DFT results

Crystal	Symmetry	System	Theory	Result
Th5Si4	P6/mmm	(21-31) surface	DFT-r2SCAN	work function 3.30 eV
x-Ca2SiO4	-	-	DFT-r2SCAN	mean Bader charge (Ca) 1.62 e; mean Bader charge (Si) 3.29 e; mean Bader charge (O) -1.63 e
Mn4Pt4BiSb3	P-43m	-	DFT-HSE06	volume 20.6 Å³/atom
La4RhTe3	P2/c	-	r2SCAN+rVV10	field gradient Vzz (Rh) 13.1 ×10²¹ V/m²; field gradient's asymmetry (Rh) 0.04
KZrSnF7	Pmna	-	DFT-HSE06	electronic permittivity 2.53; refractive index 1.59; birefringence 0.016; reflectance below the gap 0.052; electronic polarisability 12.5 Å³ per formula unit
wurtzite GaSb	-	Ga vacancy (V_{Ga}), in the growth that favours it most	r2SCAN+rVV10 with HSE06 band edges	formation energy with Fermi level in mid gap 1.47 eV
CsNaTiO3	Cmcm	O self-interstitial (O_{i}), in the growth that favours it most	r2SCAN with HSE06 band edges	formation energy with Fermi level in mid gap 2.14 eV
gamma-Si3N4	-	N vacancy (V_{N})	DFT-HSE06	transition level above valence band (0/-1) 4.49 eV; transition level below conduction band (0/-1) 0.26 eV